Co5S4Br2 (space group P-4m2) by r2SCAN+rVV10 → conventional cell volume 220.6 Å³, number of atoms in the cell 11, volume per atom 20.05 Å³
Zn2OH(OH) (space group Cmc21) by DFT (r2SCAN) → conventional cell volume 254.9 Å³, number of formula units Z 4
TaMn (space group Pm$\bar{3}$m) by LAK → conventional cell volume 29.53 Å³, number of formula units Z 1
SrPt$_{2}$Si (space group Cmcm) by DFT (PBE) → conventional cell volume (Z = 4) 333.8 Å³
Mg$_{3}$NiPd$_{2}$ (space group P4/mmm) by DFT (PBEsol) → conventional cell volume 89.35 Å³, number of atoms in the cell 6
Cd$_{3}$HgSeS$_{2}$Te (space group Cm) by DFT (r2SCAN) → conventional cell volume 458.0 Å³, number of formula units Z 2
LuBS$_{3}$ (space group C2/m) by DFT (LDA) → conventional cell volume 330.0 Å³, number of atoms in the cell 20
In$_{2}$Ga$_{2}$AsSb$_{3}$ (space group Amm2) by PBE+D3(BJ) → conventional cell volume 489.0 Å³, number of formula units Z 2
BeGePAs (space group I212121) by hybrid DFT (HSE06) → conventional cell volume (Z = 4) 296.2 Å³
WNbMo4 (space group P-3m1) by PET-OMat-S (machine-learned potential) → conventional cell volume (6 atoms) 97.33 Å³
NbTaV (space group Imma) by hybrid DFT (HSE06) → conventional cell volume (Z = 4) 201.7 Å³
Ti$_{3}$Rh (space group Fm$\bar{3}$m) by MS0 (remark: not the ground state) → conventional cell volume (Z = 4) 252.1 Å³